r2SCAN+rVV10 gives monoclinic Cu2GaAlSe2S2 (C2) a total spin moment of 0.00 μB per formula unit.
DFT (r2SCAN) gives monoclinic AgMg2Ga2NOF12 (Cm) a total spin moment of 0.00 μB per formula unit.
DFT (r2SCAN) predicts that rhombohedral FeCuBi2O6 (R3) (remark: not the ground state; doubtful) has a total spin moment of 3.0 μB per formula unit.
DFT (r2SCAN) gives tetragonal Mn3PtN (P4/mmm) a total spin moment of 4.77 μB per formula unit.
DFT (r2SCAN) gives La2O2(CN2) (Cmce) a total spin moment of 0.00 μB per formula unit.
hybrid DFT (HSE06) gives trigonal KAg3S2 (P-3m1) a total spin moment of 0.00 μB per formula unit.
SCAN+rVV10 predicts that monoclinic ZrTaFe7 (Cm) (remark: another spin order may be lower) has a total spin moment of 14.14 μB per formula unit.
DFT (r2SCAN) gives double perovskite Ba2YMoO6 a total spin moment of 1.0 μB per formula unit.
hybrid DFT (HSE06) gives Ba3Y4O9 (R3) a total spin moment of 0.00 μB per formula unit.
DFT (r2SCAN) gives monoclinic AcSiO2N (P2_1) a total spin moment of 0.00 μB per formula unit.
DFT (r2SCAN) predicts that orthorhombic PbMnTaO5 (Pbam) has a total spin moment of 0.00 μB per formula unit.
hybrid DFT (HSE06) predicts that orthorhombic CaInB3O7 (Cmme) has a total spin moment of 0.00 μB per formula unit.